First-principles data

DFT-PBEsol predicts that Al4 As1 Cd1 Sb3 Se1 (space group Pm) has a unit cell volume (20 atoms) of 553.8 Å³.
PET-OMAD-S (machine-learned potential) gives Mo1 Pd4 W1 (space group P4/mmm) a unit cell volume of 88.53 Å³, a number of formula units Z of 1 and a volume per atom of 14.76 Å³.
r2SCAN+U predicts that Mo1 O14 Sr6 Ti3 (space group Pmm2) has a unit cell volume of 315.1 Å³ and a number of formula units Z of 1.
DFT-r2SCAN predicts that Al2 O13 Sb4 (space group C2/m) has a unit cell volume of 475.0 Å³ and a number of formula units Z of 2.
DFT-r2SCAN gives SrMg2Au2 (space group I4/mmm) a unit cell volume (10 atoms) of 236.5 Å³ and a volume per atom of 23.65 Å³.
DFT-r2SCAN gives ordered W0.5Mo0.5N (space group Pnnm) (remark: doubtful: the cells may differ in a second way, such as a distortion that only some of them made, so their differences needn't come from the stated change) a unit cell volume of 80.00 Å³ and a number of atoms in the cell of 8.
r2SCAN+rVV10 gives C16H13FO3S (space group P-1) a unit cell volume (68 atoms) of 657.6 Å³.
DFT-HSE06 gives F18 Li6 Si2 Sn1 (space group P3) a unit cell volume of 285.0 Å³ and a number of atoms in the cell of 27.
DFT-PBEsol gives Ag1 Hf1 Pt2 (space group I4/mmm) a unit cell volume (8 atoms) of 130.0 Å³ and a volume per atom of 16.25 Å³.
DFT-r2SCAN predicts that dimagnesium titanate (Mg2TiO4) (space group C2/m) has a unit cell volume of 162.3 Å³, a number of formula units Z of 2 and a volume per atom of 11.59 Å³.
DFT-r2SCAN gives C2 Hf3 Mg1 N2 (space group R-3m) a unit cell volume (hexagonal axes, Z = 3) of 285.4 Å³.
PET-OMat-S (machine-learned potential) gives In1 Ti1 (space group P4/mmm) a unit cell volume (Z = 1) of 38.92 Å³.